DFT results

| compound | space group | theory | result |
|---|---|---|---|
| AcSnRuO6 | P-31c, No. 163 | DFT-r2SCAN | sizes of spin moments (with spin-orbit coupling, Ru) 1.59 μB |
| CoNi2IrAl4 | R-3m, No. 166 | DFT-r2SCAN | sizes of spin moments (with spin-orbit coupling, Co) 1.22 μB; sizes of spin moments (with spin-orbit coupling, Ni) 0.39 μB; net spin moment (with spin-orbit coupling) 1.97 μB per formula unit |